First-principles data

Task: estimate the HSE06 with spin–orbit coupling result for Si1−xGex (x = 0.90625)/MgS grown on Hg0.25Mg0.75S(110).
Answer: valence band lineup (first layer measured from the second layer) 3.276 eV, calculated energy gap of the first layer 0.539 eV and calculated energy gap of the second layer 4.404 eV

Q: What does a dielectric-dependent hybrid with spin–orbit coupling give for β-(AlxGa1−x)2O3 (x = 0.25)/β-(AlxGa1−x)2O3 (x = 0.625) grown on β-Al1.25Ga0.75O3(010) (remark: this method failed a lab check: barrier for holes)?
A: The valence band lineup (first layer measured from the second layer) is 0.153 eV.